Computed values

Al7Sb9 (R3m)
functional: r²SCAN+rVV10
conventional cell volume (hexagonal axes, Z = 3): 1418 Å³

diantimony tritelluride (Sb2Te3) (C2/m)
functional: rev-vdW-DF2
conventional cell volume (Z = 4): 650.2 Å³
volume per atom: 32.51 Å³

yttrium oxide iodide (YOI) (P4/nmm)
functional: rVV10
conventional cell volume (6 atoms): 144.5 Å³

niobium(V) chloride (NbCl5) (Immm)
functional: PBE+D3(BJ)
conventional cell volume: 302.9 Å³
number of atoms in the cell: 12

Mg5Se2Te3 (C2/m)
functional: PBE
conventional cell volume: 487.0 Å³
number of formula units Z: 2

LaZrIr (P4/nmm)
functional: PBEsol
conventional cell volume: 144.6 Å³
number of atoms in the cell: 6

fluorite-type nickel disilicide
functional: GFN1-xTB (tight binding)
conventional cell volume (Z = 4): 179.5 Å³

CdB2GeO6 (R-3)
functional: revPBE0
conventional cell volume (hexagonal axes): 296.3 Å³
number of formula units Z: 3
volume per atom: 9.876 Å³

V6IrRh (Pm-3)
functional: PBEsol
conventional cell volume: 105.5 Å³
number of atoms in the cell: 8
volume per atom: 13.19 Å³

ZnTiNb2O8 (P-4m2)
functional: r²SCAN
conventional cell volume (12 atoms): 151.3 Å³
volume per atom: 12.61 Å³

Co5Ge2Si3 (P4/mmm)
functional: PBE
conventional cell volume: 115.1 Å³
number of atoms in the cell: 10
volume per atom: 11.51 Å³

Cs2TlI3 (P-3m1)
functional: r²SCAN
conventional cell volume (Z = 1): 271.7 Å³
volume per atom: 45.29 Å³